DFT results

Zn2Sr6As2Se5 in No. 166 | r²SCAN+rVV10 | cell volume (hexagonal axes, Z = 3): 1238 Å³